Computed values

crystal; symmetry; functional; VRH shear modulus G [GPa]; VRH Young's modulus [GPa]; c11 [GPa]; c12 [GPa]; c13 [GPa]; c33 [GPa]
Zr₄MoAl₃; I4/mmm; PET-OMat-S (machine-learned potential); 31.84; 87.19; 165.6; 60.07; 108.6; 114.4